DFT results

Crystal & Symmetry & Theory & Refractive index n (λ → ∞) & Electronic contribution to the dielectric constant & Refractive index n (λ = 589 nm) & Double refraction at long wavelengths & Birefringence Δn at 589 nm & Abbe coefficient \\
\hline
ZnNiP2O7 & P21/c & r²SCAN+U shifted to the HSE06 gap & 1.70 & 2.89 & 1.72 & 0.032 & 0.033 & 68 \\